Computed values

crystal  space group  system  theory  E_vac − E_VBM [eV]
GeO  -  isolated sheet, fixed NiO cell  PBEsol  5.25
LiPbOI  C2/m  (010) surface, 6.1 Å film  r2SCAN+rVV10  5.90